Calculations on InMg16Sr2 (R3m) with r2SCAN yield an E_above_hull of 12 meV per atom, a cohesive energy E_c of 1.84 eV per atom, a N(E_F) of 0.42 per eV per atom, a Sommerfeld parameter γ from the bare DOS at E_F of 19.0 mJ/(mol K²) and a ρ_calc of 2.32 g cm⁻³.
Calculations on Hf2Nb4C3S3 (C2/c) with r2SCAN yield an E_above_hull of 0.0 meV per atom, a cohesive energy E_c of 6.99 eV per atom, a N(E_F) of 0.29 per eV per atom, a Sommerfeld parameter γ from the bare DOS at E_F of 8.2 mJ/(mol K²), a ρ_calc of 8.40 g cm⁻³ and an E_form (SOC) of -1.139 eV per atom.
Calculations on AuNb2Ta (Cmmm) with r2SCAN yield an E_above_hull of 17 meV per atom, a cohesive energy E_c of 6.18 eV per atom, a N(E_F) of 0.66 per eV per atom, a Sommerfeld parameter γ from the bare DOS at E_F of 6.24 mJ/(mol K²), a ρ_calc of 13.21 g cm⁻³ and an E_form (SOC) of -0.135 eV per atom.
Calculations on Ce2KS4 (Pnma) with r²SCAN+rVV10 yield an E_above_hull of 21 meV per atom, a cohesive energy E_c of 5.23 eV per atom, a N(E_F) of 1.55 per eV per atom, a Sommerfeld parameter γ from the bare DOS at E_F of 25.55 mJ/(mol K²) and a ρ_calc of 3.98 g cm⁻³.
With r2SCAN, we obtain for AlNiTm (P-62m) an E_above_hull of 9 meV per atom, a N(E_F) of 0.70 per eV per atom, a Sommerfeld parameter γ from the bare DOS at E_F of 4.98 mJ/(mol K²) and a ρ_calc of 8.16 g cm⁻³.
Calculations on MoW2SiC4 (P3m1) with PBEsol+DMFT yield a coefficient of the T-linear term in the electronic heat capacity of 8.736 mJ/(mol K²).
Calculations on CrHfB2 (Amm2) with r2SCAN yield an E_above_hull of 227 meV per atom, a cohesive energy E_c of 6.13 eV per atom, a N(E_F) of 0.07 per eV per atom, a Sommerfeld parameter γ from the bare DOS at E_F of 0.68 mJ/(mol K²), a ρ_calc of 9.97 g cm⁻³ and an E_form (SOC) of -0.579 eV per atom.
Calculations on Pd6MnV2 (C2/m) with r2SCAN yield an E_above_hull of 68 meV per atom, a cohesive energy E_c of 4.42 eV per atom, a N(E_F) of 0.90 per eV per atom, a Sommerfeld parameter γ from the bare DOS at E_F of 19.17 mJ/(mol K²) and a ρ_calc of 9.98 g cm⁻³.
Calculations on AlCuPdSc (F-43m) with r2SCAN yield an E_above_hull of 21 meV per atom, a cohesive energy E_c of 4.58 eV per atom, a N(E_F) of 0.49 per eV per atom, a Sommerfeld parameter γ from the bare DOS at E_F of 4.64 mJ/(mol K²) and a ρ_calc of 6.53 g cm⁻³.
With r2SCAN, we obtain for In3TiHf4 (P4/mmm) an E_above_hull of 43 meV per atom, a cohesive energy E_c of 4.86 eV per atom, a N(E_F) of 0.90 per eV per atom, a Sommerfeld parameter γ from the bare DOS at E_F of 16.96 mJ/(mol K²), a ρ_calc of 10.9 g cm⁻³ and an E_form (SOC) of -0.195 eV per atom.
With r²SCAN+rVV10, we obtain for InSb3 (Amm2) an E_above_hull of 81 meV per atom, a cohesive energy E_c of 2.78 eV per atom, a N(E_F) of 0.27 per eV per atom, a Sommerfeld parameter γ from the bare DOS at E_F of 2.52 mJ/(mol K²), a ρ_calc of 6.76 g cm⁻³ and an E_form (SOC) of -0.020 eV per atom.
Calculations on a-B11Co75Ti14 with r2SCAN (remark: a learned potential made the glass) yield a vibrational entropy at 300 K of 3.30 k_B per atom and an E_ZPE of 42.6 meV per atom.
With r2SCAN, we obtain for Pd2Co (I4/mmm) an E_above_hull of 0.0 meV per atom, a cohesive energy E_c of 4.33 eV per atom, a N(E_F) of 0.68 per eV per atom, a Sommerfeld parameter γ from the bare DOS at E_F of 4.77 mJ/(mol K²) and a ρ_calc of 10.92 g cm⁻³.
Calculations on Au2Ag3Zr2 (Cmmm) with r2SCAN yield an E_above_hull of 96 meV per atom, a cohesive energy E_c of 4.08 eV per atom, a N(E_F) of 0.62 per eV per atom, a Sommerfeld parameter γ from the bare DOS at E_F of 10.22 mJ/(mol K²), a ρ_calc of 11.46 g cm⁻³ and an E_form (SOC) of -0.267 eV per atom.
Calculations on strontium fluoride (SrF2) (Pnma) with r²SCAN, harmonic yield an ω_upper/ω_lower of the lowest phonon gap (r2SCAN, 1 if none) of 1, an E_ZPE (r2SCAN) of 39.7 meV per atom and a r²SCAN-calculated S_vib at 298 K of 84.3 J/(mol K). Measurements on SrF2 (Fm-3m) find a standard entropy of 82.13 J/(mol K) (298 K).
With PBEsol+DMFT, we obtain for AuCo4Ru4 (I4/mmm) a coefficient of the T-linear term in the electronic heat capacity of 39.807 mJ/(mol K²).
Calculations on Co2La2Cl (P-6m2) with r2SCAN yield an E_above_hull of 0.0 meV per atom, a cohesive energy E_c of 4.56 eV per atom, a N(E_F) of 0.60 per eV per atom, a Sommerfeld parameter γ from the bare DOS at E_F of 7.10 mJ/(mol K²) and a ρ_calc of 6.02 g cm⁻³.
Calculations on AuFe2La6 (Immm) with r2SCAN yield an E_above_hull of 118 meV per atom, a cohesive energy E_c of 4.13 eV per atom, a N(E_F) of 0.84 per eV per atom, a Sommerfeld parameter γ from the bare DOS at E_F of 17.82 mJ/(mol K²), a ρ_calc of 7.21 g cm⁻³ and an E_form (SOC) of -0.098 eV per atom.
Calculations on AlLa2Si (Pmc21) with r2SCAN yield an E_above_hull of 6 meV per atom, a cohesive energy E_c of 4.69 eV per atom, a N(E_F) of 0.45 per eV per atom, a Sommerfeld parameter γ from the bare DOS at E_F of 4.24 mJ/(mol K²) and a ρ_calc of 4.98 g cm⁻³.
With r2SCAN, we obtain for SnInPt4Ba2 (P-3m1) an E_above_hull of 60 meV per atom, a cohesive energy E_c of 4.85 eV per atom, a N(E_F) of 0.41 per eV per atom, a Sommerfeld parameter γ from the bare DOS at E_F of 7.68 mJ/(mol K²), a ρ_calc of 10.31 g cm⁻³ and an E_form (SOC) of -0.752 eV per atom.
Calculations on PdRuP (F-43m) with LDA yield a lowest optical-branch frequency at the BZ center (negative for an imaginary mode) of 244.7 1/cm, an average linear thermal expansion coefficient at 300 K of 7.154 10⁻⁶/K, a thermodynamic Grüneisen parameter γ_th at 300 K of 1.998, a heat capacity at 300 K under constant pressure of 68.40 J/(mol K) and an absolute entropy at 298.15 K of 78.69 J/(mol K).
Calculations on Co4ZrY (F-43m) with r2SCAN yield an E_above_hull of 77 meV per atom, a cohesive energy E_c of 4.91 eV per atom, a N(E_F) of 0.65 per eV per atom, a Sommerfeld parameter γ from the bare DOS at E_F of 9.24 mJ/(mol K²) and a ρ_calc of 7.89 g cm⁻³.
With r²SCAN+U, we obtain for MnZnMg2O4 (I-42m) an isochoric molar heat capacity at 50 K of 20.0 J/(mol K), an isochoric molar heat capacity at 100 K of 56.8 J/(mol K), an isochoric molar heat capacity at 200 K of 118.4 J/(mol K), an isochoric molar heat capacity at 298 K of 152.8 J/(mol K), an isochoric molar heat capacity at 600 K of 185.6 J/(mol K) and an isochoric molar heat capacity at 1000 K of 194.4 J/(mol K).
With PBEsol+DMFT, we obtain for Fe3Ti2TaAs3 (Amm2) a coefficient of the T-linear term in the electronic heat capacity of 26.253 mJ/(mol K²).
With r2SCAN, we obtain for InGaF4 (C2/c) a S_vib at 50 K of 25.8 J/(mol K), a S_vib at 100 K of 63.6 J/(mol K), a S_vib at 200 K of 129.0 J/(mol K), a S_vib at 298 K of 177.6 J/(mol K), a S_vib at 600 K of 274.2 J/(mol K) and a S_vib at 1000 K of 348.6 J/(mol K).
Calculations on melt-quenched amorphous Si0.56Ti0.21Ca0.13B0.1O1.82 with r²SCAN+rVV10 (remark: a learned potential made the glass) yield a vibrational entropy at 300 K of 1.89 k_B per atom and an E_ZPE of 95.8 meV per atom.
Calculations on Ca3Pd7Sb4 (C2/m) with r2SCAN yield an E_above_hull of 15 meV per atom, a cohesive energy E_c of 4.01 eV per atom, a N(E_F) of 0.39 per eV per atom, a Sommerfeld parameter γ from the bare DOS at E_F of 13.0 mJ/(mol K²), a ρ_calc of 7.82 g cm⁻³ and an E_form (SOC) of -0.784 eV per atom.
With r2SCAN, we obtain for dinickel silicide (Ni2Si) (Pnma) a S_vib at 50 K of 3.9 J/(mol K), a S_vib at 100 K of 18.6 J/(mol K), a S_vib at 200 K of 50.7 J/(mol K), a S_vib at 298 K of 75.6 J/(mol K), a S_vib at 600 K of 124.5 J/(mol K) and a S_vib at 1000 K of 162.0 J/(mol K).
With r2SCAN, we obtain for Rh6Ni5Mo (Cmmm) an E_above_hull of 55 meV per atom, a cohesive energy E_c of 5.17 eV per atom, a N(E_F) of 0.86 per eV per atom, a Sommerfeld parameter γ from the bare DOS at E_F of 24.2 mJ/(mol K²) and a ρ_calc of 10.97 g cm⁻³.
Calculations on VTaS (P21/c) with r2SCAN yield an E_above_hull of 208 meV per atom, a cohesive energy E_c of 5.87 eV per atom, a N(E_F) of 0.51 per eV per atom, a Sommerfeld parameter γ from the bare DOS at E_F of 3.60 mJ/(mol K²), a ρ_calc of 9.98 g cm⁻³ and an E_form (SOC) of -0.675 eV per atom.
Calculations on Al3Ni4W (I4/mmm) (ε_[001] = -2%, uniaxial) with PBEsol+DMFT yield a coefficient of the T-linear term in the electronic heat capacity of 10.480 mJ/(mol K²).
With PBEsol+DMFT, we obtain for the (101) surface of TiFe3Al2 (P4/mmm) (10.9 Å film) a coefficient of the T-linear term in the electronic heat capacity of 51.852 mJ/(mol K²).